Computed values

Ba2AgTeO6 [I4/m] / r²SCAN / Ag RMS displacement per axis at 0 K: 0.036 angstrom / Ba RMS displacement per axis at 0 K: 0.038 angstrom / Te RMS displacement per axis at 0 K: 0.029 angstrom / O RMS displacement per axis at 0 K: 0.063 angstrom
Sr3AsP [P21/c] / r2SCAN+rVV10 / 44 component of the elastic stiffness tensor in Voigt notation: 22.0 GPa / 55 component of the elastic stiffness tensor in Voigt notation: 16.5 GPa / 66 component of the elastic stiffness tensor in Voigt notation: 20.8 GPa / 15 component of the elastic stiffness tensor in Voigt notation: 0.9 GPa / 25 component of the elastic stiffness tensor in Voigt notation: -1.8 GPa / 35 component of the elastic stiffness tensor in Voigt notation: -3.5 GPa
HfRu2Sb [P4/mmm] / PET-MAD-S 1.6 (machine-learned potential) / lowest optical phonon frequency at Γ (imaginary shown as negative): 91.21 1/cm
CsCuSb2Cl8 [P-1] / r2SCAN+rVV10 / Cs 5p PDOS per atom integrated over occupied states: 6.0 / band center ε_5p − E_VBM of occupied Cs states: -7.66 eV / Cu 3d PDOS per atom integrated over occupied states: 9.8 / band center ε_3d − E_VBM of occupied Cu states: -0.33 eV / Sb 5s PDOS per atom integrated over occupied states: 1.8 / band center ε_5s − E_VBM of occupied Sb states: -8.54 eV
Ga2SnO3 [P-3m1] / r2SCAN+rVV10 / crystallographic density D_x: 5.23 g cm⁻³ / signed distance to the hull of all other phases (positive above): 351 meV atom⁻¹ / energy of cohesion: 4.45 eV per atom / total DOS at the Fermi energy: 0.14 per eV per atom
Ti2Pt3S3Se7 [P3m1], +1.8% shear, axes [11-20] and [1-100] / r2SCAN+D3(BJ) / mean nearest-neighbour distance: 2.475 angstrom / minimum distance from Se to its nearest neighbors: 2.475 angstrom / distance from Se to its farthest first-shell neighbor: 2.599 angstrom
NbO2Br [P4/n] / r²SCAN / bulk modulus B: 32 GPa
Ag2HgSiTe3Se [Cm] / r2SCAN+rVV10 / energy above hull (E_hull): 45 meV atom⁻¹ / energy of cohesion: 2.91 eV per atom / crystallographic density D_x: 6.42 g cm⁻³ / E_form (SOC): -0.142 eV per atom